Simulation summary

ZnTiTeO6 in P312 by SevenNet-0 (machine-learned potential) -> unit-cell volume 104.4 Å³, number of atoms in the cell 9, volume per atom 11.60 Å³
trigonal Nb4W3Mo2 in No. 164 by r2SCAN+SOC -> unit-cell volume (Z = 1) 150.0 Å³, volume per atom 16.67 Å³
orthorhombic Zr2TiPt4Si4 in No. 71 by PBEsol -> unit-cell volume (Z = 2) 347.6 Å³
zinc-blende CdTe in F-43m by revTPSS -> unit-cell volume 281.6 Å³, number of formula units Z 4
orthorhombic Ca3Ir2Zn3 in No. 63 by r2SCAN -> unit-cell volume (32 atoms) 680.4 Å³, volume per atom 21.26 Å³
tetragonal Mo2Rh in No. 139 by vdW-DF2 -> unit-cell volume 97.59 Å³, number of atoms in the cell 6
rhombohedral Zr3Co8Cu in No. 160 by r2SCAN -> unit-cell volume (hexagonal axes, Z = 3) 481.3 Å³, volume per atom 13.37 Å³
Hf2CuZnSi4 in P-4m2 by PBEsol -> unit-cell volume 119.9 Å³, number of atoms in the cell 8, volume per atom 14.98 Å³